DFT-PBEsol predicts that PtCu5 in P2/m has a volume of the conventional unit cell (6 atoms) of 72.01 Å³.
DFT (LDA) gives Ag₃Mg in I4/mmm a volume of the conventional unit cell of 130.5 Å³ and a number of formula units Z of 2.
AM05 predicts that ZrAgRb₂OF₅ in I4mm has a unit cell volume of 372.4 Å³ and a number of formula units Z of 2.
DFT (r2SCAN) gives Ni₂FeMnB₄ in Imm2 a volume of the unit cell (16 atoms) of 129.1 Å³ and a volume per atom of 8.070 Å³.
DFT (r2SCAN) predicts that NbZrC₂ in R-3m has a cell volume V (hexagonal axes, 12 atoms) of 145.0 Å³.
rMS-RPBEl gives HgZnAg₂Cs₂Se₄ in C222 a volume of the unit cell of 597.6 Å³ and a number of formula units Z of 2.
DFT (r2SCAN) gives HfNi4As2 in P42/mnm a unit cell volume (Z = 2) of 182.3 Å³.
DFT-PBEsol gives AlB2-type NbB2 in P6/mmm a cell volume (3 atoms) of 27.28 Å³.
DFT-PBEsol gives Pt₂Ca₃ in P4/mbm a conventional cell volume of 236.6 Å³ and a number of formula units Z of 2.
DFT-PBEsol gives CoAg₃ in Imm2 a volume of the unit cell (8 atoms) of 121.6 Å³.
DFT (r2SCAN) predicts that W₃TaN in P4/nmm has a unit cell volume (10 atoms) of 138.2 Å³ and a volume per atom of 13.82 Å³.
DFT-PBE predicts that Ge₂BiGa₃Se₈ in C222 has a volume of the conventional unit cell of 684.2 Å³ and a number of formula units Z of 2.